Calculated properties

Within r2SCAN+rVV10, CdZnTeSe (space group I212121) (at 300 K) is found to have a lattice component of thermal conductivity (κ_l) of 4.2 W/(m K), a κ_lat without phonon-isotope scattering of 4.3 W/(m K), a phonon thermal conductivity for a grain size of 100 nm of 2.2 W/(m K), a lattice contribution to the thermal diffusivity of 3.0 mm²/s, an isochoric heat capacity per unit volume of 1.42 MJ/(m³ K) and a C_v-weighted anharmonic phonon linewidth as % of frequency of 1.8.
Cu3K2FrSb2 (space group R-3m, #166) was studied in PET-MAD-S 1.6 (machine-learned potential), where its isotropic shear modulus μ (Hill approximation) equals 10.57 GPa, its VRH-averaged elastic modulus E equals 27.35 GPa, its elastic tensor component C11 equals 33.83 GPa, its elastic tensor component C12 equals 15.58 GPa, its elastic tensor component C13 equals 16.74 GPa and its elastic tensor component C33 equals 32.59 GPa.
PtCo4Zr (space group F-43m, #216) was studied in r2SCAN meta-GGA, where its unsigned on-site spin magnetic moment (Zr, w/ SOC) equals 0.34 μB, its unsigned on-site spin magnetic moment (Co, w/ SOC) equals 1.87 μB, its unsigned on-site spin magnetic moment (Pt, w/ SOC) equals 0.23 μB and its total spin mag. moment incl. SO coupling equals 6.71 μB per formula unit.
Within Slack's formula on r2SCAN's elastic constants, La2CaBaO2F6 (space group P4mm, #99) is found to have a κ_lat at 300 K from Slack's equation of 3.6 W/(m K).